According to HSE06, ScV<sub>5</sub> (Cmmm) (in the unit cell of ScMo<sub>5</sub>) has a lowest q = 0 optical phonon frequency ν<sub>opt</sub> (minus sign if imaginary) of -127.0 cm-1.

According to MEAM (force field), Fe<sub>4</sub>Co<sub>5</sub> (I4/mmm) has a lowest q = 0 optical phonon frequency ν<sub>opt</sub> (minus sign if imaginary) of 70.63 cm-1.